* Sb₄Se₃ (space group Pnma, No. 62): r2SCAN+D3(BJ) lowest q = 0 optical phonon frequency ν_opt (minus sign if imaginary) 14.23 cm⁻¹
* FeCoScGe₂ (space group I4̄m2, No. 119), -1.5% biaxial strain parallel to (001): LDA lowest q = 0 optical phonon frequency ν_opt (minus sign if imaginary) 145.7 cm⁻¹
* ScRhAu2 (space group P4/mmm): PET-MAD-S 1.6 (machine-learned potential) lowest q = 0 optical phonon frequency ν_opt (minus sign if imaginary) 91.28 cm⁻¹
* MnV₃Ti₂ (space group R3̄m, No. 166): PBEsol lowest q = 0 optical phonon frequency ν_opt (minus sign if imaginary) 169.2 cm⁻¹